Computed values

| Compound | Symmetry | Case | Method | Formation energy with the Fermi level at midgap [eV] |
|---|---|---|---|---|
| platinum sulfide PtS | P4₂/m | P replacing S, in the growth that favours it most | r²SCAN with HSE06 band edges | 0.75 |